| Compound | Space group | System | Functional | Remark | Result | observed |
|---|---|---|---|---|---|---|
| amorphous Ni64Si36 | - | - | r²SCAN | a learned potential made the glass; some cells are partly ordered | DOS at EF 0.39 per eV per atom; bare Sommerfeld coefficient 1.11 ×10⁻⁴ k_B/K per atom | - |
| Ir3Ge | I4/mcm | - | r²SCAN | - | energy above the convex hull 71 meV per atom; cohesive energy (E_coh) 6.41 eV atom⁻¹; density of states at the Fermi energy 0.58 per eV per atom; bare Sommerfeld coefficient 5.44 mJ/(mol K²); density 18.89 g cm⁻³; formation energy with SOC -0.078 eV atom⁻¹ | - |
| SnTaMoSe6 | P3m1 | - | PBEsol+DMFT | - | electronic specific-heat coefficient γ 7.812 mJ/(mol K²) | - |
| AlAuLi | P63/mmc | - | r²SCAN | - | energy above the convex hull 0.0 meV per atom; cohesive energy (E_coh) 3.41 eV atom⁻¹; density of states at the Fermi energy 0.27 per eV per atom; bare Sommerfeld coefficient 1.86 mJ/(mol K²); density 8.15 g cm⁻³; formation energy with SOC -0.564 eV atom⁻¹ | - |
| ScMgCoPt | F-43m | - | r²SCAN | - | energy above the convex hull 73 meV per atom; cohesive energy (E_coh) 4.68 eV atom⁻¹; density of states at the Fermi energy 0.35 per eV per atom; bare Sommerfeld coefficient 3.28 mJ/(mol K²); density 8.46 g cm⁻³; formation energy with SOC -0.633 eV atom⁻¹ | - |
| Mg | R-3m | - | r²SCAN | - | energy above the convex hull 6 meV per atom; cohesive energy (E_coh) 1.71 eV atom⁻¹; density of states at the Fermi energy 0.35 per eV per atom; bare Sommerfeld coefficient 0.83 mJ/(mol K²); density 1.78 g cm⁻³ | Mg (P63/mmc): cohesive energy 1.52 eV per atom (sublimation energy), Sommerfeld coefficient 1.32 mJ/(mol K²) (low-temperature calorimetry); Mg (phase not stated): density 1.74 g/cm³ (hexagonal) |
| TiAs | P4/nmm | - | PBEsol+DMFT | - | electronic specific-heat coefficient γ 3.586 mJ/(mol K²) | - |
| Ni4Co | I4/m | sheared by +3% between the [110] and [001] axes | PBEsol+DMFT | - | electronic specific-heat coefficient γ 129.30 mJ/(mol K²) | - |